DFT results

compound & space group & method & magnetic moment [μB/formula unit] \\
\hline
B$_{6}$GaO$_{18}$Sr$_{6}$Y & R$\bar{3}$ & DFT (r2SCAN) & 0.00 \\